DFT results

r2SCAN+rVV10 gives RbH2SBr [Pmma, no. 51] a bromine electric field gradient (V_zz) of -1.90 ×10²¹ V/m², an EFG asymmetry parameter η at the Br site of 0.27, a size of the Br NMR quadrupolar coupling C_Q of 14.2 MHz and a highest zero-field quadrupole resonance frequency of the Br nuclei of 7.17 MHz.